First-principles data

Crystal, Symmetry, Theory, Result
ZrTiS4, "P2/m, monoclinic", r²SCAN+rVV10, theoretical least direct gap 0.73 eV
Cs3PuBr6, P21/c, r²SCAN+U, net magnetic moment 0.5 μB/atom
TaAlB, Cmcm, HSE06 hybrid DFT, theoretical band gap 0.0 eV
C11H13NO2, "C2, monoclinic", r²SCAN+rVV10, "electrons per atom (filled shells, C 2p) 2.8; band centre from the valence band top (filled shells, C 2p) -4.84 eV; electrons per atom (filled shells, H 1s) 0.7; band centre from the valence band top (filled shells, H 1s) -5.45 eV; electrons per atom (filled shells, O 2p) 4.8; band centre from the valence band top (filled shells, O 2p) -3.33 eV"
Ca16BiSi7O31F, Pm, PBE0, net magnetic moment 0.0 μB/atom
BiBO3, "P2_1/c, monoclinic", r2SCAN meta-GGA, mean on site force constant (Bi) 206 N/m; mean on site force constant (B) 596 N/m; mean on site force constant (O) 295 N/m
PdCo6, C2/m, EAM (force field), bulk modulus 175 GPa
CoPt3O8, "R-3m, rhombohedral", HSE06 hybrid DFT, theoretical least direct gap 2.16 eV; theoretical band gap with spin-orbit coupling 2.11 eV